Simulation summary

When La4In2Se7 (No. 11) is calculated with r²SCAN+rVV10, the unit cell volume (Z = 2) is 822.6 Å³.
When La6P4SeS (C2/m) is calculated with PBEsol, the unit cell volume is 635.5 Å³ and the number of formula units Z is 2.
When Dy6Co2Ga (Immm) is calculated with PBE, the unit cell volume is 867.2 Å³ and the number of atoms in the cell is 36.
We ran LDA on Si9C (No. 160) and found that its unit cell volume (hexagonal axes) is 535.6 Å³ and its number of formula units Z is 3.
We ran r2SCAN on Sc2Re2C3 (No. 12) and found that its unit cell volume is 176.7 Å³ and its number of formula units Z is 2.
We ran vdW-DF on Sr6ZrO8 (No. 225) and found that its unit cell volume (60 atoms) is 1100 Å³ and its volume per atom is 18.33 Å³.
When IrCoGe (No. 194) is calculated with PBEsol, the unit cell volume (Z = 2) is 75.69 Å³.
When chalcopyrite ZnSnP2 is calculated with revPBE, the unit cell volume is 379.8 Å³ and the number of formula units Z is 4.
We ran PET-OMat-S (machine-learned potential) on NiAu2Sn2 (P-6m2) and found that its unit cell volume is 98.75 Å³ and its number of atoms in the cell is 5.
When Y3CdAlS7 (P63) is calculated with PBEsol, the unit cell volume (Z = 2) is 490.2 Å³.
We ran PBE on tetragonal SrMoO4 and found that its unit cell volume (24 atoms) is 363.9 Å³ and its volume per atom is 15.16 Å³.
We ran r²SCAN+U on MnGaF5 (C2/c) and found that its unit cell volume (Z = 4) is 357.3 Å³.
When Na2Mn(SeO4)2·2H2O (No. 14) is calculated with r²SCAN+U, the unit cell volume is 426.7 Å³ and the number of atoms in the cell is 38.
We ran r2SCAN on La3Co4Si2B2Br (No. 119) and found that its unit cell volume is 433.0 Å³ and its number of atoms in the cell is 24.
We ran r2SCAN on CrCoB (No. 62) and found that its unit cell volume (12 atoms) is 110.5 Å³.
We ran SevenNet-0 (machine-learned potential) on Sn2Sb2O7 (No. 12) and found that its unit cell volume (Z = 2) is 301.5 Å³.
We ran PBEsol on Hf3Ir2PdZnIn2 (No. 38) and found that its unit cell volume (18 atoms) is 317.4 Å³ and its volume per atom is 17.63 Å³.
When PbGe2Br6 (No. 12) is calculated with PET-MAD-S 1.6 (machine-learned potential), the unit cell volume is 843.2 Å³ and the number of atoms in the cell is 18.
We ran rev-vdW-DF2 on MoMnTe4 (No. 164) and found that its unit cell volume (Z = 1) is 152.5 Å³ and its volume per atom is 25.41 Å³.
We ran r2SCAN on Ag2SiO5 (No. 123) and found that its unit cell volume (8 atoms) is 117.3 Å³ and its volume per atom is 14.66 Å³.
We ran PBEsol on MnCoPtGa (F-43m) and found that its unit cell volume (16 atoms) is 207.9 Å³.
We ran PET-OMat-S (machine-learned potential) on Ta3VPd4 (No. 107) and found that its unit cell volume (Z = 2) is 258.4 Å³ and its volume per atom is 16.15 Å³.
When CdCu3S3Se (Pmm2) is calculated with r2SCAN, the unit cell volume (8 atoms) is 158.4 Å³.
We ran HSE06+D3 on rhombohedral Sb2Te3 (R-3m) and found that its unit cell volume (hexagonal axes, Z = 3) is 481.7 Å³.